Computed values

1. CoNi₃ (No. 139): PBEsol cell volume per atom 10.4 A^3/atom
2. ZnFe7Si4O16 (Pc): r²SCAN+U site magnetic moment (max.) 3.49 μ_B, magnetization 0.00 T, E(lowest non-FM order) − E(FM) -12 meV per magnetic atom
3. S₂Se₄Sn₂Zr (No. 164): optB88-vdW wavenumber of the lowest-lying optical phonon at the Brillouin zone centre (negative if imaginary) 17.80 cm-1
4. Ba₂O₁₈Ta₄Ti₃ (No. 14): r²SCAN shifted to the HSE06 gap n(0) 2.13, ε_∞ 4.55, 589 nm refractive index 2.19, optical birefringence (λ → ∞) 0.052, birefringence (λ = 589 nm) 0.056, Abbe value 28
5. HfZr5Ru4 (P4/mmm): HSE06 density of electronic states g(E) within roughly 0.4 eV on either side of the Fermi level 0.409 states/eV per atom
6. AgAu2Ge2Si3P6 (I-42m): HSE06 computed smallest valence-to-conduction band separation at the same k-point 0.85 eV
7. Hf₃Sc₂Zr (No. 15): r2SCAN computed E_gap with SO coupling 0.00 eV
8. In₃Ni₁₂Zr (No. 123): r2SCAN μ_Zr -0.04 μ_B
9. CaGa₂O₄ (No. 33): r2SCAN incompressibility 88 GPa
10. As₂CoNiZr₄ (No. 6): r2SCAN elastic stiffness constant C46 10.1 GPa
11. NiRhY₃ (No. 11): r2SCAN unscreened plasma frequency 2.45 eV, root-mean-square Fermi velocity 2.77 ×10⁵ m/s, ρ_0 × λ 24.0 ×10⁻¹⁶ Ω m², lowest Drude plasma frequency 2.14 eV, ħω_p (max) 2.85 eV, ρ × λ (best axis) 18.4 ×10⁻¹⁶ Ω m²
12. Mg2C3 (Pnnm), at 600 K: r2SCAN lattice thermal conductivity κ_L in the a direction 15 W m-1 K-1, κ_L along b 11 W m-1 K-1, lattice thermal conductivity along the c axis 13 W m-1 K-1